DFT results

MS1 predicts that Y3PSbAs [P4/mmm, tetragonal] (1 + 1 superlattice) (remark: doubtful: it includes the strain energy of another functional's geometry) has a heat of formation of -1.5 eV atom⁻¹.

LDA gives SiGeS2 [Cm] a ΔH_mix relative to SiS (Cmc21) and GeS (Cmc21) of 10.50 meV per atom and a maximum phonon frequency at Γ (simulation cell) of 546.5 cm⁻¹.

r²SCAN+rVV10 shifted to the HSE06 gap predicts that BeSe2O5 [P-1, triclinic] has a threshold energy for direct absorption of 1 per micrometer of 4.81 eV, a calculated absorption threshold measured from the band-gap energy of 0.05 eV, a threshold energy for direct absorption of 10 per micrometer of 4.88 eV, an α at 589 nm (direct transitions only) of 0.00 per μm and an ideal solar cell efficiency η (thickness L = 0.5 μm, direct absorption) of 0.0 %.

r2SCAN gives Hf5Co4Cu [P4/mmm, tetragonal] a calculated E_gap with SO coupling of 0.00 eV.

r²SCAN+rVV10 predicts that Ti2IrS6 [C2/m, monoclinic] has a N(EF) with SOC of 0.28 per eV per atom and a cohesive energy with SOC of 5.00 eV atom⁻¹.

r²SCAN+rVV10 gives LaBiPdS5 [P21/c] a volume of 24 Å³ per atom.

r2SCAN predicts that Nb3V3Pt2 [R32, rhombohedral] has a volume of 16 Å³ per atom.

r²SCAN+U gives KCuGaF6 [Pnma] a principal component of the electric field gradient at the potassium site of 0.96 ×10²¹ V/m², an EFG asymmetry parameter η at the K site of 0.65, a magnitude of the K quadrupole coupling constant of 1.41 MHz, a highest K NQR frequency of 0.751 MHz, a principal component of the electric field gradient at the copper site of 26.2 ×10²¹ V/m² and an EFG asymmetry parameter η at the Cu site of 0.32.

PBEsol predicts that K2In2S3Te [C2, monoclinic] (-1% biaxial strain in the (010) plane) has a volume of 31 Å³ per atom.

r2SCAN predicts that YbAu2 [I4/mmm, tetragonal] has a wavelength of the reflectance dip of 620 nm and a reflectance R(λ_dip) of 51 %.

WC gives LaBiInS4Cl [Cm, monoclinic] (remark: doubtful) a hole effective mass (harmonic mean over directions) of 1.326 mₑ.

r²SCAN with HSE06 band edges predicts that Pb on the Bi site (Pb_Bi) in SrBiO2Br [Cmcm, orthorhombic] has a (0/-) charge transition level above the VBM of 1.42 eV and a (0/-) charge transition level below the CBM of 2.83 eV.